Computed values

At the r²SCAN+rVV10 level, Sr3TeSe2 (P-3m1) (T = 600 K) shows a lattice thermal conductivity of 3.6 W/(m K), an isotopically pure lattice thermal conductivity of 3.7 W/(m K), a lattice thermal conductivity in 100 nm grains of 2.9 W/(m K), a lattice thermal diffusivity of 2.9 mm²/s, an isochoric heat capacity of 1.27 MJ/(m³ K) and a heat capacity weighted anharmonic linewidth percent of frequency of 2.1.
At the r²SCAN+SOC level, VFePdPt (I-4m2) shows an orbital moments (spins along a, V) of 0.016 μB.
According to DFT-r2SCAN, Zr6ZnGa5 (Immm) has a mean Bader basin volume (Zr) of 16.5 Å³, a mean Bader basin volume (Zn) of 18.9 Å³ and a mean Bader basin volume (Ga) of 21.0 Å³.
At the DFT-PBEsol level, ordered Mg0.5Zn0.5S0.75Te0.25 (R3m) shows a lowest optical phonon at the zone centre (negative if imaginary) of 28.30 cm⁻¹.
At the MACE-MPA-0 (machine-learned potential) level, ordered Zr0.75Ti0.25Sb (P-6m2) (P-6m2-ordered, unlike-pair fraction 50%) shows a transverse speed of sound in a polycrystal of 2.680 km/s and an elastic Debye temperature of 308.6 K.
At the DFT-r2SCAN level, ScRuIrGa (F-43m) shows an electrons per atom (filled shells, Ga 4s) of 1.1, a band centre from the Fermi level (filled shells, Ga 4s) of -7.04 eV, an electrons per atom (filled shells, Ga 4p) of 2.2 and a band centre from the Fermi level (filled shells, Ga 4p) of -3.41 eV.
At the DFT-r2SCAN level, Y2NiIr4Ga3 (P-4m2) shows a states at the Fermi level per eV per atom of its element (Y 4d) of 0.35, a states at the Fermi level per eV per atom of its element (Ni 3d) of 1.07, a states at the Fermi level per eV per atom of its element (Ir 5d) of 0.57, a states at the Fermi level per eV per atom of its element (Ga 4s) of 0.060 and a states at the Fermi level per eV per atom of its element (Ga 4p) of 0.25.
At the DFT-r2SCAN level, Ca6Pd2AuN (P2_1/c) shows a resistivity times mean free path along worst axis of 39.7 ×10⁻¹⁶ Ω m².